First-principles data

Task: estimate the PBE0 result for a defect pair of substitutional Sr on the Hf site and substitutional Sr on the Hf site (SrHf–SrHf) in HfZrO₄ (Pc) (atomically ordered alloy) (remark: the host may rearrange around Sr_Hf–Sr_Hf(0)).
Answer: complex binding energy ((Sr_{Hf}–Sr_{Hf})⁰ from Sr_{Hf}⁰ + Sr_{Hf}⁰, > 0 is attractive) 0.72 eV

Q: What does DFT (r2SCAN) give for B on Si's site next to interstitial C in diamond cubic Si (Fd-3m)?
A: The trap level Et − Ev (+/0) is -0.10 eV and the trap level Et − Ev (0/-) is 0.84 eV.

Q: What does DFT (r2SCAN) give for the (001) surface of La2ZnTiO6 (P21/c) (ending in half a plane of La2O2 over 2 O, ZnTi, 2 O and La2O2)?
A: The displacement of surface lanthanum atoms away from the middle of the slab is 0.02 Å and the displacement of surface oxygen atoms away from the middle of the slab is 0.17 Å.

Q: What does DFT (r2SCAN) give for tetragonal PrTiGe (P4/nmm)?
A: The ΔHf is -0.74 eV per atom.

Q: What does r²SCAN+rVV10 give for triclinic C₆H₆BrCdNO₃ (P1̄)?
A: The C 2p orbital occupancy per atom is 2.6, the band center ε_2p − E_VBM of occupied C states is -4.72 eV, the O 2p orbital occupancy per atom is 4.9, the band center ε_2p − E_VBM of occupied O states is -3.10 eV, the Br 4p orbital occupancy per atom is 5.6 and the band center ε_4p − E_VBM of occupied Br states is -1.02 eV.

Task: estimate the r²SCAN+rVV10 result for monoclinic Ba₄SbI₃ (P2/c).
Answer: average volume of barium atoms by Bader partitioning 31.5 Å3, average volume of antimony atoms by Bader partitioning 58.3 Å3 and average volume of iodine atoms by Bader partitioning 52.5 Å3

Task: estimate the DFT (r2SCAN) result for Zr2Cu (I4/mmm).
Answer: average Zr vibrational frequency ωav 151 cm⁻¹ and average Cu vibrational frequency ωav 102 cm⁻¹

Q: What does DFT (r2SCAN) give for tetragonal Rb₂ScCl₅ (P4/mmm) (using the Cs₂ScCl₅ cell parameters)?
A: The softest optical mode frequency at q = 0 (negative if unstable) is 16.58 cm⁻¹, the average electronic part of the relative permittivity is 2.385, the isotropically averaged refractive index n(λ → ∞) is 1.544 and the birefringence (ne − no) is 0.044.